Crystal; Symmetry; Case; Functional; Result
Zr2CS MAX phase; -; -; r2SCAN+rVV10, for the best-conducting or the mean polarisation; Epl of the lowest plasmon mode (best-conducting or average polarization) 20.94 eV
WCoLaNaO6; P21, monoclinic; u: 4.1, j: 0.8, kelvin: 600; PBEsol+DMFT on the frontier bands at 600 K with U = 4.1 eV and J = 0.8 eV, paramagnetic; "PM-phase bandgap Eg with the frontier bands treated in DMFT 1.4 eV; single-axis long-lived local moment of the paramagnetic phase with the frontier bands treated in DMFT 3 μB; instantaneous local magnetic moment along one axis from DMFT on the frontier bands 3 μB"
RbCl3; P4/mmm, tetragonal; -; r2SCAN+rVV10; formation energy -1.22 eV/atom
CuYS2; P21/c, monoclinic; -; a learned potential, harmonic, on a structure that the potential relaxed and DFT didn't; "lowest Γ-point optical phonon frequency from a machine-learned potential (negative if imaginary) 65 cm⁻¹; ω_max(Γ) (MLIP, no LO-TO splitting) 332 cm⁻¹; phonon ω_min over cell-doubling q (ML potential, < 0 if imaginary) 58 cm⁻¹; most negative phonon frequency (MLIP, 0 if no imaginary modes) 0 cm⁻¹; upper limit of the phonon spectrum predicted by an ML potential 356 cm⁻¹; average vibrational frequency calculated with a machine-learned force field 195 cm⁻¹"
ScInN2; P-4m2; -1% biaxial strain in the (001) plane; LDA; "energy relative to the unstrained structure 1.281 meV per atom; average in-plane stress (σxx + σyy)/2 (tensile > 0) -1.431 GPa"
BiCaNa; Pnma, orthorhombic; -; r2SCAN with spin-orbit coupling; signed inversion gap at the r2SCAN level (positive if normal, negative if inverted) 0.67 eV
Ba2P7Cl; P21/m, monoclinic; -; r2SCAN+rVV10; "mass per unit volume 3.47 g/cm3; energy relative to competing phases -12 meV per atom; energy of cohesion 4.06 eV/atom"
Mn(NH3)S; P21/m; transition: Néel; r2SCAN+rVV10 fit to orders; "Curie-Weiss temperature from energy mapping -1391 K; magnon band width W_mag (fit to spin configurations) 61 meV; magnon velocity vm by energy-mapping analysis 6.9 km/s"
RhScH3; Cmcm, orthorhombic; -; r²SCAN; "phonon-limited resistivity at room temperature along the most conductive direction (r2SCAN) 2.87 μΩ cm; resistivity anisotropy ρ_max/ρ_min (r2SCAN) 79.09; electrical resistivity due to phonon scattering at 77 K, calculated with Ziman's formula and the r2SCAN functional 0.92 μΩ cm; temperature coefficient of the phonon-limited resistivity at room temperature in r2SCAN 0.491 % per K; τ_Drude (300 K, r2SCAN) 39.6 fs; plasma energy ħω_p (r2SCAN) 3.84 eV"
RuTiAs; P31m, trigonal; -; r2SCAN+rVV10; magnetic moment per atom 0.00 Bohr magnetons per atom
In3AsSe2S; Amm2, orthorhombic; -; HSE06+D3; magnetic moment per atom 0.00 Bohr magnetons per atom
BiIn2Pd2; P3m1, trigonal; -; r²SCAN; density of states N(E) averaged over approximately EF ± 0.4 eV 0.404 states/eV per atom
SnRu3B; Pm-3m, cubic; -; r²SCAN; magnetic moment per atom 0.00 Bohr magnetons per atom
As4Te5I2; R-3m, rhombohedral; -; r2SCAN+D4; me* 0.41 m_e
Rb4OIBr; I4mm, tetragonal; -; the RPA on the volume (on PBEsol's orbitals); RPA atomic volume 37.61 Å^3/atom
MnTe; P4/nmm, tetragonal; transition: Néel; PBE force theorem, mean field; T_N (MFA, magnetic force theorem) 1053 K